First-principles data

When CoCO3 in Pnma is calculated with r²SCAN+U, the electron effective mass is 15.00 m_e.
We ran r²SCAN+rVV10 on C2H8CdCl3N in P21/c and found that its electron effective mass is 0.96 m_e.
We ran r²SCAN+rVV10 on C3H10ClN3S in P-1 and found that its electron effective mass is 3.80 m_e.
We ran r²SCAN+U on spinel LiCrGeO4 in Imma and found that its electron effective mass is 0.61 m_e.
We ran DFT-r2SCAN on Ba3SrLi3AgAs4 in Cm (remark: doubtful) and found that its electron effective mass is 0.44 m_e.
When Ca3Sn2O7 in Cmcm is calculated with DFT-r2SCAN, the electron effective mass is 0.45 m_e.
We ran r²SCAN+rVV10 on Cs4Rb3KH8 in R-3m and found that its electron effective mass is 0.51 m_e.
We ran DFT-PBEsol on BaSe2S in P-421m and found that its electron effective mass is 0.40 m_e.